Simulation summary

Within r²SCAN+rVV10, the (110) surface of CdZnSn2As4 (space group I-4) (ending in As over CdSn, from the bulk band edges) is found to have a surface IP of 5.0 eV.

A (101)-oriented surface of tetragonal Sr3SnS4 (strontium tin sulfide) (space group I4/mmm) (terminated by half a plane of SnS, with SrS beneath, from the bulk band edges) was studied in r²SCAN+rVV10, where its surface IP equals 4.2 eV.

A (001)-oriented surface of orthorhombic BSe2 (boron diselenide) (space group Pnma) was studied in r²SCAN, where its surface IP equals 5.5 eV.

Within r²SCAN+rVV10, a (0001)-oriented surface of rhombohedral PbBi2O4 (lead bismuth oxide) (space group R-3m) is found to have a surface IP of 4.3 eV.

Within r²SCAN, a (110)-oriented surface of half-Heusler ZrRuTe is found to have a surface IP of 3.8 eV.

A (010)-oriented surface of monoclinic BeF2 (beryllium fluoride) (space group C2/m) was studied in r²SCAN+rVV10, where its surface IP equals 10.5 eV.

Within HSE, a (001)-oriented surface of tetragonal EuBi2O4I (space group P4/mmm) (terminated by half a plane of I, with Bi beneath, from the bulk band edges) is found to have a surface IP of 7.2 eV.

An ultrathin sheet of lizardite (Mg3H4Si2O9) (space group P31m) (1-layer-thick film) was studied in HSE06+D3 (remark: doubtful), where its surface IP equals 5.5 eV.

Within r²SCAN+U, a (010)-oriented surface of monoclinic K2ZnV2O7 (potassium zinc vanadium oxide) (space group C2/c) is found to have a surface IP of 5.5 eV.

A (110)-oriented surface of monoclinic Ta2S3 (tantalum sulfide) (space group P21/m) (slab thickness = 8.6 Å) was studied in GGA-PBEsol, where its surface IP equals 3.4 eV.

Within r²SCAN, a (100)-oriented surface of tetragonal Rb2PdH4 (rubidium palladium hydride) (space group P42/mnm) (H-terminated, with Rb2PdH2 beneath, from the bulk band edges) is found to have a surface IP of 4.8 eV.

A (100)-oriented surface of skutterudite iridium triarsenide (terminated by half a plane of As, with As and Ir beneath, from the bulk band edges) was studied in HSE, where its surface IP equals 4.8 eV.